Computed values

When Y2Pt (Pnma) (no spin) is calculated with r²SCAN, the density is 8.20 g/cm3, the cohesive energy Ec is 5.64 eV/atom and the total density of states (TDOS) at EF is 0.931 per eV per atom. When ScAl3C3 (P63/mmc) is calculated with r²SCAN, the density is 3.32 g/cm3, the E_compound − E_competing phases is -83 meV per atom and the cohesive energy Ec is 5.87 eV/atom. When perovskite NdNiO3 (Pnma, orthorhombic) is calculated with r²SCAN, the density is 7.56 g/cm3, the E_compound − E_competing phases is -68 meV per atom and the total density of states (TDOS) at EF is 0.11 per eV per atom. We ran r2SCAN+U on Mn5O8 (R-3m) and found that its density is 3.71 g/cm3, its E_compound − E_competing phases is 201 meV per atom and its total density of states (TDOS) at EF is 0.24 per eV per atom. Measurements on Mn5O8 (monoclinic, C2/m) find a density of 4.85 g/cm³ (293 K). When CeFe10Al2 (C2/m, monoclinic) is calculated with r²SCAN, the density is 7.03 g/cm3, the E_compound − E_competing phases is 92 meV per atom, the cohesive energy Ec is 4.50 eV/atom and the total density of states (TDOS) at EF is 0.67 per eV per atom. We ran r2SCAN+U on NaV2F6 (P312, trigonal) and found that its density is 3.40 g/cm3 and its E_compound − E_competing phases is 22 meV per atom. We ran r2SCAN+rVV10 on Tl3HgBr5 (I4/mcm, tetragonal) and found that its density is 7.08 g/cm3, its E_compound − E_competing phases is 26 meV per atom and its cohesive energy Ec is 2.50 eV/atom. We ran r²SCAN on SrNiPbSn (Cmcm) and found that its density is 7.74 g/cm3, its E_compound − E_competing phases is 30 meV per atom, its cohesive energy Ec is 3.58 eV/atom and its total density of states (TDOS) at EF is 0.50 per eV per atom. We ran r2SCAN+rVV10 on BrF3 (P212121) and found that its density is 3.53 g/cm3 and its cohesive energy Ec is 1.98 eV/atom. When Lu2NbO5(OH) (Pc, monoclinic) is calculated with r²SCAN, the density is 7.88 g/cm3, the E_compound − E_competing phases is 42 meV per atom and the cohesive energy Ec is 6.60 eV/atom. When Au4HgTl2 (R-3m) is calculated with PBEsol, the density is 15.41 g/cm3 and the total density of states (TDOS) at EF is 0.37 per eV per atom. When HfAl7 (P4/mmm, tetragonal) is calculated with r2SCAN+rVV10, the density is 4.66 g/cm3, the E_compound − E_competing phases is 28 meV per atom, the cohesive energy Ec is 4.30 eV/atom and the total density of states (TDOS) at EF is 0.39 per eV per atom.